First-principles data

MgRuAl11 (C2/m) / r2SCAN meta-GGA / 450 nm reflectance 72 % / 550 nm reflectance 73 % / 633 nm reflectance 73 % / 650 nm reflectance 73 %
Hf6TeSe3 (Amm2), +1.5% biaxial strain in the (001) plane, other dimensions held / optB88-vdW / near-Fermi-level density of states (DOS, window half-width ≈ 0.2 eV) 0.373 states/eV per atom
rock-salt ZrO (Fm-3m) / r2SCAN meta-GGA / heat of formation -2.45 eV/atom
MnLaSbO$_{6}$ (P312) / MACE-MPA-0 (machine-learned potential) / min. optical phonon freq. at Γ (imag. as negative) 107.9 cm^-1
copper iron sulfide Cu$_{2}$FeS$_{3}$ (Imm2) / r2SCAN meta-GGA / calculated energy gap 0.00 eV
Ga-Tl-Bi compound GaTlBi$_{2}$ (Ama2) / PET-OMAD-S (machine-learned potential) / cell volume per atom 35.6 A^3/atom
tantalum niobium carbide Ta$_{3}$NbC (C2/m) / r2SCAN meta-GGA / bare Drude plasma energy 5.15 eV / minimum unscreened plasma energy over polarizations 3.19 eV / lowest volume plasmon energy E$_{p}$ 22.02 eV / localized surface plasmon resonance quality factor −ε$_{1}$/ε$_{2}$ at 633 nm 0.05 / solar absorptance α$_{s}$ (opaque) 40 % / daylight transmittance of a 10 nm film 21 %
indium chromium fluoride In$_{2}$CrF$_{6}$ (P$\bar{1}$), 300 K / r2SCAN+U / median v$_{g}$ (heat carriers, highest-κ direction) 1.6 km s⁻¹ / median lifetime of heat-carrying phonons along the direction of highest thermal conductivity 3.7 ps